Simulation summary

tetragonal MoSiC2 [#115]; GGA-PBE; unit cell volume: 47.36 Å³; number of formula units Z: 1